LaRhC2 (Cc) was studied in r2SCAN, where its cell volume V equals 242.9 Å³, its number of atoms in the cell equals 16 and its volume per atom equals 15.18 Å³. CuInO2 (P3m1) was studied in r2SCAN, where its cell volume (4 atoms) equals 55.07 Å³ and its volume per atom equals 13.77 Å³.